DFT results

[DFT (r2SCAN)] CsSr4YAs4 [P21/m]: theoretical density = 3.97 g/cc, energy above the convex hull of competing phases = 127 meV/atom, cohesive energy = 3.56 eV per atom
[DFT (r2SCAN)] La2TaPt3Si4 [P-4m2]: ΔHf = -1.05 eV per atom
[DFT (r2SCAN)] Pt3InGa5 [Imm2]: compression modulus = 127 GPa
[HSE06 + SOC] OsPS [#14], n-type carriers: maximum S²σ/τ at 300 K = 9.1 ×10¹⁰ W/(m K² s), maximum S²σ/τ at 600 K = 27 ×10¹⁰ W/(m K² s), maximum S²σ/τ at 900 K = 44 ×10¹⁰ W/(m K² s)
[HSE06 + SOC] strontianite (strontium carbonate) [#62], free holes: maximum S²σ/τ at 300 K = 18 ×10¹⁰ W/(m K² s), maximum S²σ/τ at 600 K = 31 ×10¹⁰ W/(m K² s), maximum S²σ/τ at 900 K = 37 ×10¹⁰ W/(m K² s)
[DFT (r2SCAN)] Sr2CaFeSi4O12 [C2], interstitial He: He-induced change in net cell magnetic moment (one atom added) = 0.00 Bohr magnetons
[RPBE] LaPd2Ga2(112) surface [#129]: adsorption energy of atomic hydrogen at the GGA-RPBE level = -0.19 eV
[DFT (r2SCAN)] Ru2AlSn [#123]: ΔHf = -0.39 eV per atom